crystal; space group; system; theory; remark; result
SrCa2Ga; Cmcm, No. 63; -; r²SCAN; -; formation enthalpy -0.28 eV/atom
YNi2Cu4; I4/mmm, No. 139; -; HSE06; -; volume 13.7 A^3/atom
NiPd3Se; P21, No. 4; u: 6.5, double counting: fixed, bands: pbesol, kelvin: 600; PBEsol+DMFT at 600 K with U = 6.5 eV and a fixed double counting; -; percentage of magnetic-ion-derived states at the poorer edge of the DMFT gap E_g, reported as 0 if E_g is zero or set by a wide band 0.00 %
Ca2Zn2GeSi; P-6m2; -; r²SCAN; metallic, and in good metals electrons carry most of the heat; "K/μ 1.24; speed of longitudinal sound waves 5.47 km s⁻¹; speed of sound (transverse waves) 3.41 km s⁻¹; v_m 3.76 km s⁻¹; Debye temperature θ_D 404 K; minimum phonon thermal conductivity 0.89 W m⁻¹ K⁻¹"
Mo2S3Te; P2/m; neutral S vacancy (site 1 of 3), 24-atom cell, from the pure elements; HSE06+D3(BJ); doubtful: it includes the strain energy of another functional's geometry; formation energy 4.17 eV
γ-MnS; P63mc; at 1.5 GPa; HSE06; "not the ground state; doubtful"; computed VBM–CBM gap 1.71 eV
Na2AlF5; Cmcm, No. 63; -; r²SCAN; -; "modulus of the aluminum nuclear quadrupole coupling e²Qq/h 7.33 MHz; maximum aluminum nuclear quadrupole resonance (NQR) frequency 2.19 MHz"
CaNpP2; R-3m; -; r²SCAN; -; mean imaginary part of the interband dielectric function from 800 to 2500 nm 4.4
C14H4N4O2S2; P21/c; -; r2SCAN+rVV10; -; "hull distance 292 meV/atom; cohesive energy per atom 5.68 eV/atom; ρ 1.88 g/cm³"
ordered ZnGe0.5Si0.5P2; I-4, No. 82; at 300 K; r²SCAN; -; "median mean free path (MFP) of heat-conducting phonons 640 nm; thermal-conductivity-weighted median phonon group velocity 3.5 km s⁻¹; median phonon lifetime (heat-carrying modes) 150 ps"
Sc3Mg3PtSi2; P-62m, No. 189; -; r²SCAN; -; "modulus of the magnesium nuclear quadrupole coupling e²Qq/h 4.98 MHz; maximum magnesium nuclear quadrupole resonance (NQR) frequency 1.44 MHz; (V_xx − V_yy)/V_zz at the Si site 0.00"
KCuNiSe3; P21/m; -; r²SCAN; -; "d_NN(Ni–Se) 2.38 Å; d_NN(Cu–Se) 2.42 Å; d_NN(K–Se) 3.33 Å"
Sr3ScP3; P21/c; Mg on Sc's site; r2SCAN+rVV10 with HSE06 band edges; -; emission linewidth at 300 K for electron capture by the 0 charge state 0.34 eV
Sc3VNi12; P4/mmm, No. 123; -; r²SCAN; -; "EFG tensor eigenvalue V_zz for V -0.74 ×10²¹ V/m²; (V_xx − V_yy)/V_zz at the V site 0.00; modulus of the vanadium nuclear quadrupole coupling e²Qq/h 0.929 MHz; maximum vanadium nuclear quadrupole resonance (NQR) frequency 0.199 MHz"
La2Bi7O14; P1, No. 1; -; r2SCAN+rVV10; -; electron effective mass 5.90 m_e
As impurity in Ti; -; -; r²SCAN; -; "concentration coefficient of the stacking fault energy (SFE) -34.323 mJ/m² per at.%; stacking-fault energy γ_SF of the unalloyed metal 349.498 mJ/m²; lattice volume expansion per solute atom -5.699 Å^3"